{"formula": "RaPa(PO4)2", "sg": "C2/c", "xc": "DFT (r2SCAN)", "magnitude of the Pa spin magnetic moment with spin-orbit coupling [Bohr magnetons]": 0.76}
{"formula": "Y2FePt4Ge3", "sg": "P-4m2", "xc": "DFT (r2SCAN)", "magnitude of the Fe spin magnetic moment with spin-orbit coupling [Bohr magnetons]": 3.11}